1. triclinic C20H18N4O15P2V4 in No. 2: r2SCAN+rVV10 exfoliation energy per unit area 29.0 meV/Å², exfoliation energy per atom 34 meV atom⁻¹, ionisation energy of the monolayer 3.50 eV, single-layer electron affinity 2.37 eV, monolayer thickness excluding van der Waals radii 12.83 Å
2. triclinic TiV2Te6 in No. 2: r2SCAN+rVV10 exfoliation energy per unit area 20.9 meV/Å², exfoliation energy per atom 82 meV atom⁻¹, exfoliation energy from a more stable stacking 21.8 meV/Å², N(EF) of the monolayer 0.33 per eV per atom, work function of the layer 5.09 eV
3. rhombohedral CaSn3Cl8 in No. 166: r2SCAN+rVV10 exfoliation energy per unit area 11.3 meV/Å², exfoliation energy per atom 60 meV atom⁻¹, ionisation energy of the monolayer 6.90 eV
4. Sr2La2Bi3 in R-3m: r2SCAN+rVV10 exfoliation energy per unit area 40.5 meV/Å², exfoliation energy E_exf (dispersion term omitted) 33.3 meV/Å²
5. TiTaSe in P4/nmm: r2SCAN+D4 exfoliation energy per unit area 23.7 meV/Å²
6. triclinic CaMn2Si4O12 in No. 2: r2SCAN+U+rVV10 exfoliation energy per unit area 15.8 meV/Å²
7. RhPoBr in C2/m: r2SCAN+rVV10 exfoliation energy per unit area 20.9 meV/Å², exfoliation energy per atom 91 meV atom⁻¹, ionisation energy of the monolayer 5.34 eV, single-layer electron affinity 4.01 eV
8. orthorhombic NbMoS4 in No. 35: r2SCAN+rVV10 exfoliation energy per unit area 22.7 meV/Å², exfoliation energy per atom 70 meV atom⁻¹, exfoliation energy from a more stable stacking 24.7 meV/Å², ionisation energy of the monolayer 6.31 eV
9. rhombohedral plumbous iodide in No. 166: r2SCAN+rVV10 exfoliation energy per unit area 11.3 meV/Å², exfoliation energy per atom 68 meV atom⁻¹, ionisation energy of the monolayer 6.62 eV
10. trigonal Na2ZrBr6 in No. 162: r2SCAN+rVV10 exfoliation energy per unit area 9.8 meV/Å², exfoliation energy per atom 47 meV atom⁻¹, exfoliation energy from a more stable stacking 10.4 meV/Å², ionisation energy of the monolayer 7.78 eV
11. rhombohedral PbBi2Se4 in No. 166: r2SCAN+rVV10 exfoliation energy per unit area 18.6 meV/Å², exfoliation energy per atom 40 meV atom⁻¹, ionisation energy of the monolayer 6.16 eV
12. Co3RhTe8 in C2/m: r2SCAN+rVV10 exfoliation energy per unit area 39.8 meV/Å², exfoliation energy per atom 165 meV atom⁻¹, work function of the layer 5.19 eV, monolayer thickness excluding van der Waals radii 3.01 Å, center-to-center distance between adjacent layers in the bulk 5.52 Å
13. monoclinic UC5O6N2H2 in No. 15: r2SCAN+rVV10 exfoliation energy per unit area 13.15 meV/Å²
14. AsS in Pbcn: r2SCAN+D4 exfoliation energy per unit area 23.9 meV/Å²
15. rhombohedral lutetium trichloride in No. 148: r2SCAN+rVV10 exfoliation energy per unit area 10.1 meV/Å², exfoliation energy per atom 48 meV atom⁻¹, ionisation energy of the monolayer 8.60 eV, single-layer electron affinity 2.88 eV
16. monoclinic RhSe4 in No. 14: r2SCAN+rVV10 exfoliation energy per unit area 22.7 meV/Å², exfoliation energy per atom 75 meV atom⁻¹, exfoliation energy from a more stable stacking 23.8 meV/Å², N(EF) of the monolayer 0.43 per eV per atom, work function of the layer 5.57 eV
17. monoclinic Ag2HfTe3 in No. 11: r2SCAN+rVV10 exfoliation energy per unit area 18.5 meV/Å², exfoliation energy per atom 77 meV atom⁻¹, ionisation energy of the monolayer 4.72 eV, single-layer electron affinity 4.30 eV
18. monoclinic thorium triselenide in No. 11: r2SCAN+rVV10 exfoliation energy per unit area 17.6 meV/Å², exfoliation energy per atom 53 meV atom⁻¹, ionisation energy of the monolayer 6.30 eV
19. LaBrClF in R3m: r2SCAN+rVV10 exfoliation energy per unit area 11.4 meV/Å², exfoliation energy per atom 43 meV atom⁻¹, work function difference ΔΦ between the two faces of the monolayer 0.13 eV, monolayer thickness excluding van der Waals radii 3.74 Å
20. C6H8BKN4 in Cmc21: r2SCAN+rVV10 exfoliation energy per unit area 11.3 meV/Å², exfoliation energy per atom 14 meV atom⁻¹, ionisation energy of the monolayer 6.02 eV, single-layer electron affinity 0.95 eV
21. triclinic C16H11Cl4CsO6 in No. 2: r2SCAN+rVV10 exfoliation energy per unit area 9.8 meV/Å², exfoliation energy per atom 9 meV atom⁻¹, ionisation energy of the monolayer 6.07 eV, single-layer electron affinity 2.35 eV
22. monoclinic NiCoSe4 in No. 12: r2SCAN+rVV10 exfoliation energy per unit area 34.7 meV/Å², exfoliation energy per atom 124 meV atom⁻¹, exfoliation energy of the unrelaxed monolayer 45.2 meV/Å², exfoliation energy from a more stable stacking 35.5 meV/Å², N(EF) of the monolayer 0.38 per eV per atom
23. orthorhombic tungsten dioxydifluoride in No. 26: r2SCAN+D4 exfoliation energy per unit area 19.0 meV/Å², depth of the highest occupied state below the vacuum level in an isolated layer 9.15 eV, net sheet magnetisation of a free-standing layer 0 μB per nm², theoretical difference between the minimum direct gap and the fundamental band gap of the freestanding monolayer 0.91 eV, theoretical band gap shift of the free-standing single layer relative to the bulk 0.00 eV
24. triclinic AgBi2F12 in No. 2: r2SCAN+rVV10 exfoliation energy per unit area 19.7 meV/Å², exfoliation energy per atom 33 meV atom⁻¹, ionisation energy of the monolayer 9.89 eV